[DFT (r2SCAN)] La2Cu6P5 in I4/mmm: La-site V_zz = 3.51 ×10²¹ V/m², asymmetry parameter of the electric field gradient at La = 0.00, magnitude of C_Q(La) = 17.5 MHz, highest ν_NQR(La) = 3.74 MHz
[hybrid DFT (HSE06)] CuSnP in P-6m2: calculated band gap E_g = 0.0 eV
[hybrid DFT (HSE06)] monoclinic ZrO2 in P21/c, interstitial hydrogen adjacent to nitrogen replacing oxygen (remark: N_O–H_i(+5) may not be converged): total magnetic moment in charge state +5 = 1 μB
[HSE06 + SOC] Mg0.9375Hg0.0625Se/MgSe0.75S0.25 heterojunction, pseudomorphic on InP(001): CBO (second layer − the first layer) = 0.236 eV, VBO (first layer − the second layer) = 0.257 eV, calculated energy gap of the first layer = 3.130 eV, calculated energy gap of the second layer = 3.623 eV
[DFT (r2SCAN)] CaPd5Bi2 in I4/mmm: L* = 82, CIE a* = 2, colour coordinate b* = 7, CIE 1976 a,b chroma = 7
[DFT (r2SCAN)] Tl2TcF6 in P-3m1: c_v at 298 K = 0.317 kJ/(kg K)
[DFT (r2SCAN)] Ge2CuS3 in P-3m1: ρ_calc = 4.903 g/cm3, nearest-neighbor distance averaged over all atoms = 2.561 Å, cell parameter a = 3.658 Å, lattice constant c = 8.914 Å, average nearest-neighbor distance at the 6-coordinate Cu site = 2.514 Å
[r²SCAN+rVV10 with HSE06 band edges] MgHg2S3 in Imm2, interstitial hydrogen, at the defect's most favorable μ limit: defect formation energy of the +1 charge state for E_F at the valence band edge = -0.03 eV, defect formation energy of the 0 charge state for E_F at the valence band edge = 1.50 eV
[DFT (r2SCAN)] Nb2Se in C2/m: superconducting energy gap = 0.47 meV, relative spread of the superconducting gap = 47 %, λ_L = 100 nm, coherence length ξ = 79 nm, phonon-enhanced Sommerfeld coefficient = 6.0 mJ/(K² mol of formula units), N_↑(E_F) + N_↓(E_F) = 0.52 per eV per atom
[WC] Ba3Sr3SnGeO2 in R-3m: calculated band gap E_g = 0.0 eV
[r²SCAN+rVV10] (20-1)-oriented Ge3SbAs2 surface in C2/m: surface ionisation energy = 4.9 eV
[PET-OMAD-S (machine-learned potential)] TiCuB in Cmcm: lowest q = 0 optical phonon frequency ν_opt (minus sign if imaginary) = 173.6 1/cm